DFT results

formula; symmetry; theory; result
Sc₂Mg₂Fe; I4/mmm; r²SCAN; "EFG V_zz (Sc) 1.13 ×10²¹ V/m²; EFG asymmetry (Sc) 0.00; Sc quadrupolar coupling constant C_Q (absolute value) 6.00 MHz; highest zero-field quadrupole resonance frequency of the Sc nuclei 1.29 MHz; EFG V_zz (Mg) -0.29 ×10²¹ V/m²; EFG asymmetry (Mg) 0.00"
CeRh; Cmcm; r²SCAN; "EFG V_zz (Rh) -13.5 ×10²¹ V/m²; EFG asymmetry (Rh) 0.36"